r2SCAN meta-GGA run on ordered Hf0.75Zr0.25O2 (space group P-43m) finished: cell volume V = 131.8 Å³, number of atoms in the cell = 12
r²SCAN+rVV10 run on Sc2BiTe (space group R-3m) finished: unit cell volume (hexagonal axes, Z = 3) = 311.8 Å³